First-principles data

r²SCAN+rVV10 run on monoclinic Y2Zn5Si (space group P2_1/m, no. 11) finished: unit cell volume = 290.1 Å³, number of atoms in the cell = 16
r2SCAN run on In5As3SO2 (space group Pmm2) finished: unit cell volume = 289.0 Å³, number of formula units Z = 1
AM05 run on orthorhombic CsErZnSe3 (space group Cmcm, no. 63) finished: unit cell volume (24 atoms) = 710.6 Å³
PET-OMat-S (machine-learned potential) run on cubic MoZn3 (space group Pm-3m, no. 221) finished: unit cell volume (4 atoms) = 57.82 Å³
r²SCAN+rVV10 run on tetragonal MgZn3Te4 (space group I-42m, no. 121) finished: unit cell volume = 470.4 Å³, number of atoms in the cell = 16
r²SCAN+D3(BJ)-ATM run on K2OsO2Br3Cl (space group Fmm2) finished: unit cell volume = 920.8 Å³, number of atoms in the cell = 36
r2SCAN run on rhombohedral CaZnBr2 (space group R-3m, no. 166) (remark: doubtful: two programs disagree under PBEsol) finished: unit cell volume (hexagonal axes) = 447.8 Å³, number of formula units Z = 3, volume per atom = 37.32 Å³
revPBE run on hexagonal Hf2N2S (space group P6_3/mmc, no. 194) finished: unit cell volume = 146.0 Å³, number of atoms in the cell = 10